Simulation summary

| compound | symmetry | theory | result | experiment |
|---|---|---|---|---|
| Cs₂MnSn₃O₈ | R3m | r2SCAN+U shifted to the HSE06 gap | n∞ 1.77; electronic part of the relative permittivity (εel) 3.15; RI at 589 nm 1.81; Δn (long-wavelength limit) 0.070; 589 nm birefringence 0.080; photon energy hν at the 1 per micron onset of direct absorption 4.24 eV | - |
| MnFeP₄O₁₂ | C2/c | r2SCAN+U shifted to the HSE06 gap | n∞ 1.64; electronic part of the relative permittivity (εel) 2.68; RI at 589 nm 1.65; Δn (long-wavelength limit) 0.028; 589 nm birefringence 0.029; Abbe no. 65 | - |
| Na₂MnPa₂Se₆ | C2/m | r2SCAN+rVV10 shifted to the HSE06 gap | n∞ 2.38; electronic part of the relative permittivity (εel) 5.66; RI at 589 nm 2.44; Δn (long-wavelength limit) 0.239; photon energy hν at the 1 per micron onset of direct absorption 1.95 eV | - |
| antifluorite Be₂C | - | r2SCAN shifted to the HSE06 gap | n∞ 2.51; electronic part of the relative permittivity (εel) 6.29; RI at 589 nm 2.57; photon energy hν at the 1 per micron onset of direct absorption 5.14 eV; calculated onset–gap separation (E_onset − E_gap) 3.23 eV; photon energy hν at the 10 per micron onset of direct absorption 5.30 eV | refractive index 2.635 |
| Ba₂B₄Se₁₃ | P2₁/c | r2SCAN shifted to the HSE06 gap | n∞ 2.46; electronic part of the relative permittivity (εel) 6.06; RI at 589 nm 2.67; Δn (long-wavelength limit) 0.347; 589 nm birefringence 0.501; photon energy hν at the 1 per micron onset of direct absorption 2.48 eV | - |
| Rb₃CmV₂O₈ | P3̄m1 | r2SCAN shifted to the HSE06 gap | n∞ 1.84; electronic part of the relative permittivity (εel) 3.37; RI at 589 nm 1.87; Δn (long-wavelength limit) 0.039; 589 nm birefringence 0.039; Abbe no. 30 | - |
| Na₂CaPuO₄ | P2/m | r2SCAN shifted to the HSE06 gap | n∞ 1.84; electronic part of the relative permittivity (εel) 3.38; RI at 589 nm 1.87; Δn (long-wavelength limit) 0.160; 589 nm birefringence 0.176; Abbe no. 33 | - |
| Ra₂ScO₃F | I4mm | r2SCAN shifted to the HSE06 gap | n∞ 1.91; electronic part of the relative permittivity (εel) 3.65; RI at 589 nm 1.94; Δn (long-wavelength limit) 0.007; 589 nm birefringence 0.007; Abbe no. 39 | - |
| SrYAl₃O₇ | Cmm2 | r2SCAN shifted to the HSE06 gap | n∞ 1.71; electronic part of the relative permittivity (εel) 2.92; RI at 589 nm 1.73; Δn (long-wavelength limit) 0.023; 589 nm birefringence 0.024; Abbe no. 56 | - |
| ZnGaON | Pmc2₁ | r2SCAN shifted to the HSE06 gap | n∞ 2.10; electronic part of the relative permittivity (εel) 4.43; RI at 589 nm 2.20; Δn (long-wavelength limit) 0.028; 589 nm birefringence 0.053; photon energy hν at the 1 per micron onset of direct absorption 2.71 eV | - |
| C₆H₅N₃O | P2₁/c | r2SCAN+rVV10 shifted to the HSE06 gap | n∞ 1.83; electronic part of the relative permittivity (εel) 3.35; RI at 589 nm 1.89; Δn (long-wavelength limit) 0.150; 589 nm birefringence 0.157; Abbe no. 18 | - |
| PdGa₂Br₆Cl₂ | C2/m | r2SCAN+rVV10 shifted to the HSE06 gap | n∞ 1.97; electronic part of the relative permittivity (εel) 3.86; RI at 589 nm 2.06; Δn (long-wavelength limit) 0.246; 589 nm birefringence 0.335; Abbe no. 11 | - |
| half-Heusler ScNiBi | F4̄3m | r2SCAN shifted to the HSE06 gap | n∞ 4.30; electronic part of the relative permittivity (εel) 18.5; RI at 589 nm 4.82; photon energy hν at the 1 per micron onset of direct absorption 1.30 eV; calculated onset–gap separation (E_onset − E_gap) 1.04 eV; photon energy hν at the 10 per micron onset of direct absorption 1.33 eV | - |
| RbTlSnF₆ | P3̄1c | r2SCAN shifted to the HSE06 gap | n∞ 1.56; electronic part of the relative permittivity (εel) 2.43; RI at 589 nm 1.58; Δn (long-wavelength limit) 0.006; 589 nm birefringence 0.012; Abbe no. 39 | - |
| Cs₂Cu(CO₃)₂ | C2/m | r2SCAN shifted to the HSE06 gap | n∞ 1.65; electronic part of the relative permittivity (εel) 2.73; RI at 589 nm 1.70; Δn (long-wavelength limit) 0.266; 589 nm birefringence 0.339; Abbe no. 17 | - |
| GdNpPO | Pmc2₁ | r2SCAN shifted to the HSE06 gap | n∞ 4.21; electronic part of the relative permittivity (εel) 17.7; RI at 589 nm 2.51; Δn (long-wavelength limit) 1.417; 589 nm birefringence 0.458; photon energy hν at the 1 per micron onset of direct absorption 0.55 eV | - |
| LiPbGaF₆ | P312 | r2SCAN shifted to the HSE06 gap+SOC | n∞ 1.59; electronic part of the relative permittivity (εel) 2.52; RI at 589 nm 1.61; Δn (long-wavelength limit) 0.016; 589 nm birefringence 0.016; Abbe no. 44 | - |
| Ba₂InNbO₆ | Fm3̄m | r2SCAN shifted to the HSE06 gap | n∞ 2.07; electronic part of the relative permittivity (εel) 4.28; RI at 589 nm 2.11; Abbe no. 33; photon energy hν at the 1 per micron onset of direct absorption 5.26 eV; calculated onset–gap separation (E_onset − E_gap) 0.14 eV | - |
| BaCu₂V₂O₈ | I4̄2d | r2SCAN shifted to the HSE06 gap | n∞ 2.07; electronic part of the relative permittivity (εel) 4.27; RI at 589 nm 2.13; Δn (long-wavelength limit) 0.008; 589 nm birefringence 0.011; Abbe no. 25 | - |
| ordered Ga₀.₂₅Al₀.₇₅N | Pmn2₁ | r2SCAN shifted to the HSE06 gap | n∞ 2.05; electronic part of the relative permittivity (εel) 4.20; RI at 589 nm 2.09; Δn (long-wavelength limit) 0.032; 589 nm birefringence 0.036; Abbe no. 40 | - |
| CsOH·2H₂O | Pca2₁ | r2SCAN shifted to the HSE06 gap | n∞ 1.53; electronic part of the relative permittivity (εel) 2.36; RI at 589 nm 1.55; Δn (long-wavelength limit) 0.009; 589 nm birefringence 0.009; Abbe no. 69 | - |
| TiOS | P2₁/m | r2SCAN+rVV10 shifted to the HSE06 gap | n∞ 2.78; electronic part of the relative permittivity (εel) 7.75; RI at 589 nm 2.96; Δn (long-wavelength limit) 0.653; 589 nm birefringence 0.825; photon energy hν at the 1 per micron onset of direct absorption 1.59 eV | - |
| Sr₃InN₃ | P6₃/m | r2SCAN shifted to the HSE06 gap | n∞ 2.53; electronic part of the relative permittivity (εel) 6.42; RI at 589 nm 2.95; Δn (long-wavelength limit) 0.448; 589 nm birefringence 0.621; photon energy hν at the 1 per micron onset of direct absorption 1.62 eV | - |
| HfAuIn | F4̄3m | r2SCAN shifted to the HSE06 gap | n∞ 4.28; electronic part of the relative permittivity (εel) 18.3; RI at 589 nm 5.05; photon energy hν at the 1 per micron onset of direct absorption 1.18 eV; calculated onset–gap separation (E_onset − E_gap) 0.59 eV; photon energy hν at the 10 per micron onset of direct absorption 1.43 eV | - |
| C₈H₂₀Br₂N₂ | P2₁/c | r2SCAN+rVV10 shifted to the HSE06 gap | n∞ 1.70; electronic part of the relative permittivity (εel) 2.88; RI at 589 nm 1.72; Δn (long-wavelength limit) 0.010; 589 nm birefringence 0.010; Abbe no. 47 | - |
| Ba₂LaFeO₅ | P2₁/c | r2SCAN+U shifted to the HSE06 gap | n∞ 1.95; electronic part of the relative permittivity (εel) 3.80; RI at 589 nm 1.99; Δn (long-wavelength limit) 0.027; 589 nm birefringence 0.029; Abbe no. 31 | - |
| Rb₂AgAuBr₆ | I4/mmm | r2SCAN+rVV10 shifted to the HSE06 gap | n∞ 3.16; electronic part of the relative permittivity (εel) 9.99; RI at 589 nm 1.91; Δn (long-wavelength limit) 1.328; 589 nm birefringence 1.718; photon energy hν at the 1 per micron onset of direct absorption 0.83 eV | - |
| LiMg₂AlS₄ | Pmn2₁ | r2SCAN shifted to the HSE06 gap | n∞ 1.99; electronic part of the relative permittivity (εel) 3.98; RI at 589 nm 2.05; Δn (long-wavelength limit) 0.014; 589 nm birefringence 0.017; Abbe no. 26 | - |
| zircon-type TaBO₄ | - | r2SCAN shifted to the HSE06 gap | n∞ 2.09; electronic part of the relative permittivity (εel) 4.39; RI at 589 nm 2.13; Δn (long-wavelength limit) 0.061; 589 nm birefringence 0.059; Abbe no. 40 | - |
| HoOF | R-3m | r2SCAN shifted to the HSE06 gap | n∞ 1.77; electronic part of the relative permittivity (εel) 3.14; RI at 589 nm 1.79; Δn (long-wavelength limit) 0.024; 589 nm birefringence 0.026; Abbe no. 64 | HoOF (phase not stated): refractive index 1.785 (at 589 nm) |
| CuC₆O₄N₈H₄ | P1̄ | r2SCAN+rVV10 shifted to the HSE06 gap | n∞ 1.78; electronic part of the relative permittivity (εel) 3.18; RI at 589 nm 1.82; Δn (long-wavelength limit) 0.446; 589 nm birefringence 0.481; Abbe no. 29 | - |
| K3NbO2S2 | Fmm2 | r2SCAN+rVV10 shifted to the HSE06 gap | n∞ 1.87; electronic part of the relative permittivity (εel) 3.48; RI at 589 nm 1.93; Δn (long-wavelength limit) 0.133; 589 nm birefringence 0.174; Abbe no. 20 | - |